SevenNet-0 (machine-learned potential) run on MnCo3 [P63/mmc] (remark: doubtful: it relaxed to a cell whose proportions differ from the given one's by over 8%) finished: total energy with respect to the R-3m structure = -11.30 meV per atom